Simulation summary

Crystal & Symmetry & Case & Theory & Mean electron effective mass [electron masses] \\
\hline
CuAu-ordered GaAlAs2 & P-4m2 & - & r²SCAN & 0.16 \\
rutile GeO$_2$ & - & external pressure of 12 GPa & PBE+D3 & 0.25 \\